Calculated properties

Cr<sub>3</sub>P<sub>2</sub>Si (Pnma), compare: mixture
functional: LDA against the same mixture
energy in LDA above the mixture of its competing phases: 52 meV per atom